First-principles data

When ZnMn₃O₆ in R3, no. 146 is calculated with r2SCAN (remark: the magnetic order is undecided), the net magnetization is 0.10 Bohr magnetons per atom.
When rubidium tetrafluoroaluminate (RbAlF₄) in P4/mmm, no. 123 is calculated with r²SCAN+rVV10, the net magnetization is 0.00 Bohr magnetons per atom.
When Cs₂AuOF in Cmcm, no. 63 is calculated with HSE06, the net magnetization is 0.00 Bohr magnetons per atom.
When Li₉Y in P4/nmm, no. 129 is calculated with r2SCAN (remark: the magnetic order is undecided), the net magnetization is 0.06 Bohr magnetons per atom.
We ran r²SCAN+rVV10 on Ba₂HfS₄ in I4/mmm, no. 139 and found that its net magnetization is 0.00 Bohr magnetons per atom.
When RbGaCrF₄ in Cm, no. 8 is calculated with r²SCAN+U, the net magnetization is 0.00 Bohr magnetons per atom.
When NaCaGa₄As₄ in P3̄m1, no. 164 is calculated with r2SCAN, the net magnetization is 0.00 Bohr magnetons per atom.
We ran r2SCAN on PaTe in R3̄m, no. 166 and found that its net magnetization is 0.00 Bohr magnetons per atom.
We ran PBE on CrTiV3N5 in Imm2 and found that its net magnetization is 0.00 Bohr magnetons per atom.
We ran r2SCAN on CaCoGa₅ in P4/mmm, no. 123 and found that its net magnetization is 0.00 Bohr magnetons per atom.
We ran r2SCAN on Ni₄Pt₂GaTe₂ in I4mm, no. 107 and found that its net magnetization is 0.00 Bohr magnetons per atom.
We ran BEEF-vdW on CsRbK₂F₄ in P4/mmm, no. 123 and found that its net magnetization is 0.00 Bohr magnetons per atom.